[PET-OMAD-S (machine-learned potential)] Mo4Cu3 (space group Fmmm), +2.4% uniaxial strain along [001]: energy difference ΔE with respect to the unstrained lattice = 4.506 meV atom⁻¹, uniaxial stress σ (positive in tension) = 4.385 GPa
[r2SCAN] orthorhombic BaGa5Pt3 (space group Cmcm): perceptual lightness L* = 78, CIELAB a* (+ red, − green) = 7, b* value = 9, CIELAB chroma = 11